Simulation summary

Compound; Symmetry; Case; Functional; Result
HfSe₃; #11; two-dimensional crystal, 1 ML; r²SCAN+D3(BJ); cleavage energy Ecl 0.38 J/m^2
O₈Rb₃Re₂; #166; -; r2SCAN meta-GGA; "absolute value of the spin moment μS at the Re site (SOC included) 0.17 μB; net spin moment with SOC 0.97 μB per formula unit"